Calculated properties

Nb$_{7}$BaO$_{9}$ (P4/mmm, tetragonal) by r2SCAN → mean phonon frequency 322 cm-1, Debye temperature of the mean phonon frequency 618 K, widest phonon gap 75 cm-1, zero point energy 59.9 meV/atom, isochoric specific heat at 298 K 0.365 J/(g K)
MgY$_{2}$BaO$_{5}$ (Immm, orthorhombic) by r2SCAN → mean phonon frequency (Ba) 94 cm-1, mean phonon frequency (Y) 198 cm-1, mean phonon frequency (Mg) 363 cm-1, mean phonon frequency (O) 376 cm-1
titanous chloride (C2/c, monoclinic) by r²SCAN+U+rVV10 → mean phonon frequency (Ti) 230 cm-1, mean phonon frequency (Cl) 187 cm-1
TaCu$_{3}$Te$_{2}$S$_{2}$ (Cmm2, orthorhombic) by r2SCAN → mean phonon frequency (Cu) 128 cm-1, mean phonon frequency (Ta) 155 cm-1, mean phonon frequency (Te) 123 cm-1, mean phonon frequency (S) 271 cm-1
Sr$_{4}$GeN$_{4}$ (C2/c, monoclinic) by r2SCAN → mean phonon frequency (Sr) 136 cm-1, mean phonon frequency (Ge) 248 cm-1, mean phonon frequency (N) 399 cm-1
TbNi4Si (Cmmm) by r2SCAN → mean phonon frequency (Tb) 105 cm-1, mean phonon frequency (Ni) 195 cm-1, mean phonon frequency (Si) 304 cm-1
Ba4AgCuO6 (Cmcm) by r2SCAN → mean phonon frequency (Ag) 131 cm-1, mean phonon frequency (Ba) 105 cm-1, mean phonon frequency (Cu) 264 cm-1, mean phonon frequency (O) 330 cm-1
CrAsSe (P2$_{1}$3, cubic) by r2SCAN → mean phonon frequency (Cr) 224 cm-1, mean phonon frequency (As) 175 cm-1, mean phonon frequency (Se) 168 cm-1
dilithium tartrate (C222$_{1}$, orthorhombic) by r²SCAN+rVV10 → mean phonon frequency (Li) 434 cm-1, mean phonon frequency (H) 1724 cm-1, mean phonon frequency (C) 939 cm-1, mean phonon frequency (O) 504 cm-1
CuNb2O6 (C2) by r2SCAN → mean phonon frequency (Cu) 198 cm-1, mean phonon frequency (Nb) 237 cm-1, mean phonon frequency (O) 428 cm-1
Dy$_{2}$EuS$_{4}$ (Pnma, orthorhombic) by r2SCAN → mean phonon frequency (Eu) 80 cm-1, mean phonon frequency (Dy) 107 cm-1, mean phonon frequency (S) 227 cm-1
Ca3P3N7 (P2/c) by r2SCAN → mean phonon frequency (Ca) 182 cm-1, mean phonon frequency (P) 583 cm-1, mean phonon frequency (N) 594 cm-1